At the SevenNet-0 (machine-learned potential) level, Fe5Ir [Amm2] (remark: doubtful: it relaxed to a cell whose proportions differ from the given one's by over 8%) shows a cell volume V of 144.6 Å³ and a number of atoms in the cell of 12.
According to PET-OMAD-S+D3(BJ) (machine-learned potential), SCl [Aea2] has a volume of the unit cell (16 atoms) of 379.6 Å³.
According to DFT-r2SCAN, AgCu3S5 [R3m, No. 160] has a unit cell volume (hexagonal axes, Z = 3) of 489.0 Å³.
According to MS-B86bl, YSc2InP [P4/mmm] has a unit cell volume (Z = 1) of 127.8 Å³.
At the r2SCAN+SOC level, Ti6CuPd [Pm-3] shows a volume of the unit cell (Z = 1) of 125.6 Å³.
According to CHGNet 0.3.0 (machine-learned potential), zincblende BP [F-43m, No. 216] has a unit cell volume of 93.64 Å³, a number of atoms in the cell of 8 and a volume per atom of 11.71 Å³.
According to DFT-r2SCAN, NiCuZnAl [F-43m] has a conventional cell volume of 193.9 Å³ and a number of formula units Z of 4.
At the DFT-r2SCAN level, ScTiN [R-3m, No. 166] shows a unit cell volume (hexagonal axes) of 252.7 Å³ and a number of formula units Z of 6.